With G0W0 from r2SCAN, before the exciton, we obtain for perovskite barium hafnium sulfide a theoretical E_g (G0W0, no excitonic correction) of 2.43 eV.